DFT results

| formula | space group | method | first-neighbor distance r(Ge–S) [Å] | first-neighbor distance r(Ge–Se) [Å] |
|---|---|---|---|---|
| Ge5SeS4 | C2/m | DFT-r2SCAN | 2.58 | 2.76 |